DFT results

When AgS4Cl [No. 141] is calculated with DFT (PBEsol) (remark: doubtful: the cell's symmetry or starting geometry may have kept it from a lower structure), the cell volume is 568.6 Å³, the number of atoms in the cell is 24 and the volume per atom is 23.69 Å³.
When NiBi3O6 [No. 2] is calculated with r2SCAN+U+rVV10, the unit-cell volume is 883.8 Å³ and the number of atoms in the cell is 60.
We ran r2SCAN meta-GGA on PdCo [No. 123] and found that its unit cell volume is 26.24 Å³ and its number of atoms in the cell is 2.
We ran DFT-LDA on CuScSrTe3 [No. 63] and found that its unit cell volume (24 atoms) is 616.9 Å³ and its volume per atom is 25.71 Å³.
When Zr3Sb2 [No. 166] is calculated with r2SCAN+SOC, the cell volume (hexagonal axes) is 755.2 Å³, the number of formula units Z is 6 and the volume per atom is 25.17 Å³.
We ran DFT (PBEsol) on Mn2SrH6 [No. 191] and found that its unit cell volume is 85.22 Å³ and its number of atoms in the cell is 9.
When CaOHF [No. 11] is calculated with PBE0, the cell volume (Z = 2) is 92.24 Å³.
We ran r2SCAN meta-GGA on Sc2CS [No. 194] and found that its unit cell volume is 122.8 Å³ and its number of atoms in the cell is 8.
When Ba5NaAs2O [No. 140] is calculated with r2SCAN+rVV10, the unit cell volume (36 atoms) is 1355 Å³.
When Co2GeTa4Se12 [No. 12] is calculated with r2SCAN+rVV10, the cell volume V (38 atoms) is 831.4 Å³.
We ran SevenNet-0 (machine-learned potential) on Na4K2Rb2Se3S [No. 107] and found that its unit cell volume is 729.3 Å³ and its number of formula units Z is 2.
When Al2GaScO6 [No. 6] is calculated with SevenNet-0 (machine-learned potential), the unit cell volume is 215.7 Å³, the number of formula units Z is 2 and the volume per atom is 10.78 Å³.